According to r²SCAN, LiTiO(PO4) (Pnma) (at 300 K) has a third-order force as a percentage of the second-order force for classical thermal displacements of 14, a percentage contribution of four-phonon processes to the scattering of heat-carrying phonons of 15 and a 100 × κ_C/(κ_P + κ_C) of 20.

At the r²SCAN level, monoclinic K₃Eu(PO₄)₂ (P2₁/m, no. 11) (for T = 300 K) shows a third-order force as a percentage of the second-order force for classical thermal displacements of 15, a percentage contribution of four-phonon processes to the scattering of heat-carrying phonons of 18 and a 100 × κ_C/(κ_P + κ_C) of 28.